First-principles data

HSE12 gives PdNiF6(10-10) (R-3) (5.7 Å thick layer) a calculated energy gap of 0.43 eV.
DFT-LDA predicts that KLiZnS2 (I-4m2) (at the lattice parameters of RbLiZnS2) has a calculated energy gap of 2.25 eV.
HSE06 hybrid DFT gives Ba24CrTe15O72 (P3m1) a calculated energy gap of 3.14 eV.
DD-RSH-CAM gives BeCN2 (I-4m2) a calculated energy gap of 6.49 eV.